## calcium orthogermanate (Fddd, #70)
r²SCAN results
strongest infrared line: 374 cm-1
strongest infrared line's intensity: 791 km/mol
total infrared intensity: 3939 km/mol
highest polar longitudinal frequency: 794 cm-1